Simulation summary

## AsBMg₂Pd₆ [P1̄, No. 2]
r2SCAN meta-GGA results
absolute value of the nuclear quadrupole coupling constant of boron: 0.153 MHz
highest NQR transition frequency for B: 0.085 MHz
electric field gradient V_zz at As: 6.63 ×10²¹ V/m²
η_Q(As): 0.52
absolute value of the nuclear quadrupole coupling constant of arsenic: 49.9 MHz
highest NQR transition frequency for As: 26.0 MHz

## Pnma Ru2Si(010) on P6/mmm MgB2(10-11)
r2SCAN+rVV10 results
work of separation W_sep: 3.59 J/m^2
shortest nearest-neighbour distance across the interface: 2.03 Å
Φ(Ru₂Si) − Φ(MgB₂): 1.24 eV

## yttrium oxytelluride (Y₂O₂Te) [I4/mmm, No. 139]
r2SCAN meta-GGA results
clamped-ion dielectric permittivity ε(∞): 6.30
phonon contribution to the static permittivity: 16.9
optical index n: 2.51
double refraction: 0.300
reflectance R (hν < E_g): 0.185
optical polarizability: 14.6 Å³ per formula unit

## Al₂GeO₆Sr [C2/c, No. 15], N_O center, site 8f at 0.14 0.21 0.7, in the growth that favours it most
r2SCAN with HSE06 band edges results
formation energy (E_F = E_g/2): 3.22 eV

## Hf₂MnSi₂ [C2/m, No. 12]
r2SCAN meta-GGA results
second-order elastic constant C44: 122 GPa
second-order elastic constant C55: 99.2 GPa
second-order elastic constant C66: 120 GPa
second-order elastic constant C15: -2.6 GPa
second-order elastic constant C25: 0.3 GPa
second-order elastic constant C35: 4.3 GPa

## RbGeTe3 [P-1]
r2SCAN+rVV10 results
centroid of the occupied Te 5s PDOS (E_VBM = 0): -10.56 eV
Te 5p orbital occupancy per atom: 4.4
centroid of the occupied Te 5p PDOS (E_VBM = 0): -2.04 eV

## rhombohedral LiPb(101̄1)/SiO₂(001) (P4₁2₁2) contact
r2SCAN+rVV10 with HSE06 band edges results
remark: this method failed a lab check: a barrier's change between two metals on one substrate
n-type SBH: 1.75 eV
p-type SBH: 5.80 eV

## BaOSb₂Sr₃ [I4mm, No. 107]
HSE06 + SOC results
Seebeck coefficient S of the undoped material at 600 K: -165 μV K⁻¹
Seebeck coefficient S of the undoped material at 900 K: -154 μV K⁻¹

## AlB₆O₁₈Sr₆Y [R3̄, No. 148], conduction electrons
HSE06 + SOC results
Seebeck coefficient (1e+18 cm⁻³ doping, 300 K): -404 μV K⁻¹
Seebeck coefficient (1e+19 cm⁻³ doping, 300 K): -214 μV K⁻¹
Seebeck coefficient (1e+20 cm⁻³ doping, 300 K): -68 μV K⁻¹

## MgO₆Rh₂Sn [R3, No. 146]
r2SCAN meta-GGA results
G: 90.5 GPa
E: 237 GPa
Poisson's ratio ν: 0.31
crystallographic density D_x: 6.78 g/cm3
bulk modulus B: 203 GPa
elastic anisotropy (universal index): 0.46

## Cmc21 Si2N2O(110) on Pnnm InS(010)
r2SCAN+rVV10 with HSE06 band edges results
VBO (Si₂N₂O − InS): -1.12 eV
CBO (Si₂N₂O − InS): 3.64 eV

## AlO [Imm2], -3% biaxial strain in the (010) plane
LAK results
calculated minimum direct energy gap: 2.711 eV

## Ge₃Ir₄ [I4̄3d, No. 220], no spin
r2SCAN meta-GGA results
crystallographic density D_x: 15.38 g/cm3
crystal binding energy relative to isolated atoms: 5.50 eV/atom
total DOS at the Fermi energy: 0.498 per eV per atom

## CPb₅Si₂ [P3m1, No. 156]
DFT (PBEsol) results
calculated VBM–CBM gap: 0.00 eV

## SiP2O7 [P63/m]
r2SCAN meta-GGA results
bulk-to-shear modulus ratio: 1.28
speed of sound (longitudinal): 8.19 km s⁻¹
shear wave velocity: 5.07 km s⁻¹
average sound speed v_avg: 5.59 km s⁻¹
characteristic Debye temperature Θ: 735 K
minimum phonon thermal conductivity: 2.0 W/mK

## Cu2GaAlSe2S2 [C2]
r2SCAN shifted to the HSE06 gap results
calculated absorption onset relative to the band gap: 0.10 eV
absorption threshold for vertical transitions at α = 10 μm⁻¹: 3.19 eV
α at 589 nm (direct transitions only): 0.00 per μm
ideal solar conversion efficiency of a 0.5 micron thick PV cell without phonon-assisted absorption: 16.3 %

## cubic BaF₂(110)/cubic InAs(110) stack
r2SCAN+rVV10 results
work of separation W_sep: 0.627 J/m^2
shortest nearest-neighbour distance across the interface: 2.25 Å
potential step due to the interface dipole: -2.16 eV

## CaHfO₈V₂ [I4̄m2, No. 119]
r2SCAN meta-GGA results
E_form: -3.07 eV/atom

## Ba2SnTe2Se2 [P21/m]
r2SCAN+rVV10 results
E_form: -1.48 eV/atom

## BaIr2Cu [R3m]
r2SCAN meta-GGA results
Ba 5d projected DOS at the Fermi level (states/eV per Ba atom): 0.13
Ir 5d projected DOS at the Fermi level (states/eV per Ir atom): 0.71
Cu 3d projected DOS at the Fermi level (states/eV per Cu atom): 0.16

## Ag₅F₆Na [C2/m, No. 12]
r2SCAN meta-GGA results
n-type DOS effective mass: 0.49 m_0
effective density of states for electrons at T = 300 K: 8.7e+18 per cm³
energy separation to the next conduction band: 4.76 eV
hole effective mass m_h*: 2.2 m_0
density of states effective mass of holes: 6.3 m_0
300 K effective density of valence-band states N_V: 4e+20 per cm³

## B₂Ni₂Y [Fddd, No. 70]
PBEsol+DMFT results
maximum long-time d-shell magnetic moment in the paramagnetic phase: 0.027 μ_B
largest instantaneous d-shell magnetic moment: 1.067 μ_B
mass enhancement m*/m: 1.098

## C₂₁H₁₂Cl₂N₂O₃ [P1̄, No. 2]
r2SCAN+rVV10 results
Bader partial charge averaged over C sites: 0.19 e
Bader partial charge averaged over H sites: 0.14 e
Bader partial charge averaged over O sites: -1.19 e
Bader partial charge averaged over N sites: -0.81 e
Bader partial charge averaged over Cl sites: -0.23 e

## AlLa₃S₆ [Cmc2₁, No. 36]
r2SCAN meta-GGA results
energy to release solid elemental sulfur: 2.29 eV per S atom
first-step mass loss due to S release: 7.6 %

## AuCu₂Pt₅ [Pbam, No. 55]
r2SCAN meta-GGA results
intraband plasma frequency: 4.63 eV
RMS Fermi velocity: 3.57 ×10⁵ m/s
ρ·λ: 9.44 ×10⁻¹⁶ Ω m²
lowest plasma frequency ω_p: 4.32 eV
highest plasma frequency ω_p in any direction: 4.87 eV
figure of merit ρλ along the optimal transport axis: 8.84 ×10⁻¹⁶ Ω m²

## N₄Y₃Zr₂ [P3̄m1, No. 164], V_N× center (site 2 of 2), 36-atom cell, from the pure elements
r2SCAN-L results
remark: doubtful: it includes the strain energy of another functional's geometry
ΔE_f: 4.07 eV

## FeO₆Sr₂Ta [Fm3̄m, No. 225]
r2SCAN+U results
electric field gradient V_zz at Sr: 0.00 ×10²¹ V/m²
electric field gradient V_zz at Fe: 0.00 ×10²¹ V/m²
electric field gradient V_zz at Ta: -0.117 ×10²¹ V/m²
η_Q(Ta): 0.00
absolute value of the nuclear quadrupole coupling constant of tantalum: 8.95 MHz
highest NQR transition frequency for Ta: 1.92 MHz

## AsC₂CuMn₄ [P6̄m2, No. 187]
PET-OMat-S (machine-learned potential) results
shear modulus (VRH average): 51.57 GPa
Hill-averaged Young's modulus: 139.7 GPa
elastic stiffness constant C11: 247.0 GPa
elastic stiffness constant C12: 123.0 GPa
elastic stiffness constant C13: 126.0 GPa
elastic stiffness constant C33: 201.6 GPa

## Sr3BiFe2O9 [P-3m1]
r2SCAN+U results
slope of ln(magnetic moment) vs. ln(volume): 0.13
bulk modulus B: 151 GPa

## LiSrB3S6 [Cc]
r2SCAN meta-GGA results
second-order elastic constant C46: 3.9 GPa

## MoPt₁₄V [Imm2, No. 44]
DFT (PBEsol) results
E_form: -0.14 eV/atom

## cesium auride (CsAu) [Cmcm, No. 63]
r2SCAN meta-GGA results
E_form: -0.38 eV/atom